Simulation summary

compound; space group; system; method; highest PBEsol+U+V on-site magnetic moment [Bohr magnetons]
Ni2CoP2O8; #4; element: Ni; PBEsol+U+V (U and V by linear response); 2.61